DFT results

DFT-LDA predicts that 4H-SnS2 in P63mc has a cell volume (Z = 2) of 131.1 Å³.
MACE-MPA-0 (machine-learned potential) gives tetragonal barium strontium ruthenium oxide (BaSrRuO4) in I4mm, no. 107 a cell volume (Z = 2) of 209.8 Å³.
DFT (PBEsol) predicts that tetragonal Hf2Ge2SeS in P4mm, no. 99 has a cell volume of 105.5 Å³, a number of formula units Z of 1 and a volume per atom of 17.59 Å³.
DFT (PBEsol) gives tetragonal copper silicide (Cu3Si) in I4/mmm, no. 139 a cell volume (Z = 2) of 92.00 Å³.
PET-MAD-S 1.6 (machine-learned potential) gives orthorhombic AlB3N2As2 in Cmm2, no. 35 a cell volume of 168.0 Å³ and a number of atoms in the cell of 16.
AM05 gives zinc-blende AlN a cell volume (Z = 4) of 84.17 Å³.
DFT (PBEsol) gives rhombohedral indium gallium phosphide (InGa4P5) in R3m, no. 160 a cell volume (hexagonal axes) of 634.2 Å³, a number of formula units Z of 3 and a volume per atom of 21.14 Å³.
PET-OMat-S (machine-learned potential) gives hexagonal tantalum chromium nitride (Ta2CrN3) in P-6, no. 174 a cell volume of 64.13 Å³, a number of formula units Z of 1 and a volume per atom of 10.69 Å³.